## film of magnesium aluminate (100) [Fd-3m] on vanadium nitride (100) [Fm-3m]
r2SCAN+rVV10 results
remark: an idealized interface; this method failed its lab check
inverse interface capacitance with relaxed ions: 0.3 m²/F
added equivalent oxide thickness with relaxed ions: 0.1 Å

## Cr3TeO8 (P63mc)
r2SCAN+U results
electron density of states mass: 3.7 m_e
effective density of conduction states at 300 K: 1.8e+20 per cm³
distance to the next conduction band of its spin: 0.00 eV
distance to the conduction bottom of the other spin: 1.96 eV
hole mass: 3.7 m_e
hole density of states mass: 8.5 m_e

## Ga4CuSr (Cmcm)
r²SCAN results
states at the Fermi level: 0.27 per eV per atom

## Zr3Ru4Al (R-3m)
r²SCAN results
reflectance (450 nm): 51 %
reflectance (550 nm): 50 %
reflectance (633 nm): 48 %
reflectance (650 nm): 48 %

## wurtzite AlN, titanium atom occupying an aluminum lattice site adjacent to a carbon atom occupying a nitrogen lattice site (Ti_Al–C_N)
PBE0 results
binding energy (positive if they attract) (C_N(0) + Ti_Al(+1) → C_N–Ti_Al(+1)): 0.21 eV
binding energy (positive if they attract) (C_N(-1) + Ti_Al(+1) → C_N–Ti_Al(0)): 1.22 eV
binding energy (positive if they attract) (C_N(-1) + Ti_Al(0) → C_N–Ti_Al(-1)): 0.08 eV

## Al3In4P7 (I-4m2)
r²SCAN results
bulk modulus: 77 GPa

## AgLaSb2 (P4/nmm)
r2SCAN with spin–orbit coupling results
remark: The undoped crystal's own electrons and holes change the coefficient by 10 μV/K or more up to 10²¹ per cm³ at 300 K, up to 10²¹ at 600 K and up to 10²¹ at 900 K, and the second set's often at heavier doping and lower temperature too. Those values, of which some even have their sign reversed, hang on the overlap, and on giving electrons and holes the same relaxation time. r2SCAN can close a real gap
undoped Seebeck coefficient (c, 300 K): 13 μV/K

## Bi2Ba3S7 (C2/m)
r2SCAN+rVV10 results
electron mass (at 11° from [101]): 0.49 m_e
electron mass (along b): 0.80 m_e
electron mass (at 10° from [10−1]): 2.1 m_e

## InBS3 (P21/c)
r2SCAN+rVV10 results
volume: 21 Å³ per atom

## AgMg11Ca (C2/m)
r²SCAN results
reflectance (450 nm): 83 %
reflectance (550 nm): 83 %
reflectance (633 nm): 82 %
reflectance (650 nm): 82 %

## Hg2Rb3Br7 (Cmmm)
r2SCAN+rVV10 results
electron mass (along a): 0.23 m_e
electron mass (along c): 0.29 m_e
electron mass (along b): 0.38 m_e

## ZnLiK2F6 (Fm-3m)
r²SCAN results
permittivity at 633 nm (ε1): 1.2
permittivity at 633 nm (ε2): 0.09

## YNi2In3 (P6/mmm)
r²SCAN results
field gradient Vzz (In): -11.7 ×10²¹ V/m²
field gradient's asymmetry (In): 0.44
quadrupole coupling size (In): 218 MHz
highest NQR line (In): 35.8 MHz

## Ge7Si25 (P1)
HSE06 with spin–orbit coupling results
undoped conductivity over relaxation time (best conducting, 600 K): 0.00042 ×10¹⁸ per Ω m s
undoped conductivity over relaxation time (best conducting, 900 K): 0.024 ×10¹⁸ per Ω m s
undoped conductivity over relaxation time (second, 600 K): 0.00041 ×10¹⁸ per Ω m s
undoped conductivity over relaxation time (second, 900 K): 0.024 ×10¹⁸ per Ω m s
undoped conductivity over relaxation time (third, 600 K): 0.00037 ×10¹⁸ per Ω m s
undoped conductivity over relaxation time (third, 900 K): 0.022 ×10¹⁸ per Ω m s

## Hf4PtCo (P4/mmm)
r²SCAN results
energy of formation: -0.5 eV per atom

## FeWNb6 (I4/mmm)
r2SCAN with spin–orbit coupling results
orbital moments (spins along c, W): -0.010 μB
orbital moments (spins along c, Fe): 0.051 μB
orbital moments (spins along a, Fe): 0.049 μB

## PuKCsBr6 (P-31c)
r2SCAN+rVV10 results
energy of formation: -1.8 eV per atom

## UCuCsS3 (Cmcm)
r2SCAN+rVV10 results
energy above hull: 0.0 meV/atom
cohesive energy: 4.87 eV/atom
density: 5.63 g/cm³

## AlLa2Ge2 (C2/m)
r²SCAN results
elastic constant (C46): 5.7 GPa

## Mg8Tl2Te9 (Pm-3m)
r2SCAN+rVV10 results
density: 4.67 g/cm³
energy above competing phases: 74 meV/atom
cohesive energy: 3.04 eV/atom

## RaMg2Se3 (Immm)
HSE results
computed band gap: 2.6 eV

## Lu2Mg (P63/mmc)
r²SCAN results
energy of formation: 0.0 eV per atom

## Nb2Ca2O7 (P-1)
r²SCAN results
elastic constant (C44): 24.2 GPa
elastic constant (C55): 28.4 GPa
elastic constant (C66): 47.0 GPa
elastic constant (C14): 6.7 GPa
elastic constant (C15): -11.7 GPa
elastic constant (C16): -13.2 GPa

## Co2PrP2 (I4/mmm)
r²SCAN results
interband ε2 (3 eV): 9.8
interband ε2 (5 eV): 11